DFT results

r2SCAN meta-GGA predicts that melt-quenched amorphous Si0.58Ta0.28Al0.14O1.45N0.41 (remark: a learned potential made the glass) has a computed band gap including tail states of 2.840 eV. HSE06 hybrid DFT gives melt-quenched amorphous SiO2-SrO-Al2O3-TiO2 (molar ratio 60.4:29.2:4.2:6.2) (remark: a learned potential made the glass) a computed band gap including tail states of 4.853 eV. HSE06 hybrid DFT predicts that amorphous Mg53Si47 oxynitride with 11% N (remark: a learned potential made the glass) has a computed band gap including tail states of 4.507 eV.